Task: estimate the HSE06 hybrid DFT result for Ga₂Sc (P6/mmm).
Answer: volume of the conventional unit cell (3 atoms) 52.55 Å³

Q: What does r2SCAN meta-GGA give for CaMgCo2Cu2 (Imm2)?
A: The unit cell volume (Z = 2) is 181.1 Å³.

Q: What does DFT (PBEsol) give for ZnSn₂PbS₄ (Cm)?
A: The conventional cell volume (Z = 2) is 384.0 Å³.

Task: estimate the DFT (PBEsol) result for Cu₃Na₃P₂ (Pmmm).
Answer: conventional cell volume 174.5 Å³ and number of formula units Z 1